## TiPt₂S₃Se₃ (space group No. 8)
rVV10 results
conventional cell volume (18 atoms): 381.9 Å³

## NaLuTi₂O₆ (space group No. 38)
DFT-r2SCAN results
conventional cell volume (Z = 2): 229.5 Å³
volume per atom: 11.47 Å³

## Ni₂Cu₄Al₇Sn (space group No. 6)
DFT-PBEsol results
volume of the unit cell (14 atoms): 199.0 Å³
volume per atom: 14.22 Å³

## NaRhS₂ (space group No. 164)
DFT-PBEsol results
conventional cell volume: 70.17 Å³
number of formula units Z: 1
volume per atom: 17.54 Å³

## Y₃NiAlS₇ (space group No. 173)
DFT-r2SCAN results
volume of the unit cell (24 atoms): 488.4 Å³

## YPdGeSi (space group No. 63)
DFT-PBEsol results
unit cell volume: 292.8 Å³
number of atoms in the cell: 16

## MgZn₄S₄Se (space group No. 160)
DFT-PBEsol results
cell volume (hexagonal axes, 30 atoms): 621.9 Å³

## LuTaOs2 (space group Fm-3m)
r2SCAN+rVV10 results
volume of the unit cell: 267.4 Å³
number of formula units Z: 4
volume per atom: 16.71 Å³

## Y₅AuIn₄ (space group No. 123)
PET-OMat-S (machine-learned potential) results
cell volume V (10 atoms): 260.3 Å³
volume per atom: 26.03 Å³

## half-Heusler UNiSn
DFT-r2SCAN results
volume of the unit cell: 262.8 Å³
number of formula units Z: 4
volume per atom: 21.90 Å³

## Co₇Pt (space group No. 225)
DFT-r2SCAN results
unit cell volume (Z = 4): 370.6 Å³

## Pb₂Zn₂S₃Se (space group No. 166)
DFT (LDA) results
unit-cell volume (hexagonal axes): 484.4 Å³
number of atoms in the cell: 24

## KTl₂MoF₆ (space group No. 225)
r2SCAN+U results
unit-cell volume: 742.4 Å³
number of atoms in the cell: 40

## KBaBiCl₆ (space group No. 163)
DFT-r2SCAN results
cell volume V: 626.0 Å³
number of atoms in the cell: 18

## Ba2ZnBi2 (space group Ibam)
DFT-r2SCAN results
unit-cell volume: 759.6 Å³
number of formula units Z: 4

## RaSrMgSb2 (space group Cmc21)
r2SCAN+rVV10 results
unit cell volume (20 atoms): 728.8 Å³
volume per atom: 36.44 Å³

## C₄H₁₄Cl₂N₂O (space group No. 15)
r2SCAN+rVV10 results
volume of the conventional unit cell: 794.0 Å³
number of atoms in the cell: 92

## Na₃SnBi₂ (space group No. 69)
r2SCAN+rVV10 results
cell volume V: 1317 Å³
number of formula units Z: 8
volume per atom: 27.44 Å³

## alpha-quartz SiO2 (space group P3121)
PET-OMat-S+D3(BJ) (machine-learned potential) results
conventional cell volume: 113.8 Å³
number of formula units Z: 3
volume per atom: 12.65 Å³

## Y₃Ni₈Ga (space group No. 160)
DFT-r2SCAN results
conventional cell volume (hexagonal axes): 516.2 Å³
number of formula units Z: 3

## CuInSi₂As₄ (space group No. 121)
DFT-r2SCAN results
unit cell volume (16 atoms): 357.3 Å³

## CoNiAl₄O₈ (space group No. 216)
DFT-r2SCAN results
remark: not the ground state
cell volume (56 atoms): 527.8 Å³

## HfNiPt (space group No. 129)
DFT-r2SCAN results
unit cell volume (6 atoms): 96.30 Å³

## LiGeSbTe3 (space group P1)
r2SCANh results
conventional cell volume (6 atoms): 176.4 Å³

## Mg₃Cd₂BeS₃Te₃ (space group No. 8)
PET-OMat-S+D3(BJ) (machine-learned potential) results
volume of the unit cell (24 atoms): 627.2 Å³

## Au2NiIn (space group I-4m2)
SevenNet-0 (machine-learned potential) results
unit cell volume: 136.8 Å³
number of formula units Z: 2

## 4H-ZnS (space group P63mc)
CHGNet 0.3.0 (machine-learned potential) results
unit-cell volume: 162.0 Å³
number of formula units Z: 4

## MgCd₂Hg₂S₅ (space group No. 160)
PET-OMat-S+D3(BJ) (machine-learned potential) results
unit cell volume (hexagonal axes, 30 atoms): 746.1 Å³

## Lu₅Bi₃S₁₂ (space group No. 6)
r2SCAN+rVV10 results
volume of the conventional unit cell: 460.6 Å³
number of atoms in the cell: 20

## CaMgSb (space group I4/mmm)
PET-OMat-S (machine-learned potential) results
volume of the conventional unit cell (12 atoms): 323.6 Å³
volume per atom: 26.97 Å³

## Ru3Ge4 (space group C2/m)
DFT-PBEsol results
unit cell volume: 224.9 Å³
number of formula units Z: 2

## Mg2TaPt3 (space group P4/mmm)
DFT-r2SCAN results
volume of the conventional unit cell (6 atoms): 94.26 Å³